DFT results

At the r2SCAN level, Hf4Ti2Si3Ge (space group Cm) shows a cell volume of 351.5 Å³ and a number of formula units Z of 2. According to r2SCAN, tetragonal TiGeO$_4$ (space group #88) has a volume of the conventional unit cell of 227.2 Å³ and a number of atoms in the cell of 24. At the r2SCAN+rVV10 level, monoclinic lithium silver phosphide Li$_2$AgP (space group #15) shows a conventional cell volume (Z = 4) of 282.6 Å³. According to PBEsol, tetragonal Ga$_2$PSb (space group #122) has a unit cell volume of 382.3 Å³ and a number of formula units Z of 4.